1. GaSe in P21/c: vdW-DF-cx unit-cell volume (Z = 4) 179.8 Å³
2. Ga3N2P in P3m1: PET-OMat-S (machine-learned potential) unit cell volume 173.4 Å³, number of formula units Z 2
3. ErSiTi in P4/nmm: DFT-r2SCAN conventional cell volume 120.5 Å³, number of formula units Z 2
4. Ba2HfO6Zr in P4/mmm: SevenNet-0 (machine-learned potential) volume of the conventional unit cell 151.2 Å³, number of formula units Z 1, volume per atom 15.12 Å³
5. As2Fe2K2O9 in Pnma: r2SCAN+U unit cell volume 883.8 Å³, number of atoms in the cell 60
6. Ag2HgSiTe4 in I-42m: HSE12 conventional cell volume (Z = 2) 504.7 Å³
7. hexagonal close-packed Ni: SevenNet-l3i5 (machine-learned potential) unit cell volume (2 atoms) 21.64 Å³
8. Cs3O4V in Imm2: PET-OMat-S (machine-learned potential) volume of the unit cell 406.7 Å³, number of formula units Z 2, volume per atom 25.42 Å³